Simulation summary

| Formula | Space group | Method | Undoped conductivity over relaxation time (600 K) [×10¹⁸ per Ω m s] | Undoped conductivity over relaxation time (900 K) [×10¹⁸ per Ω m s] |
|---|---|---|---|---|
| Sr5Sn2P6 | Pbam | HSE06 + spin-orbit coupling | 0.00032 | 0.015 |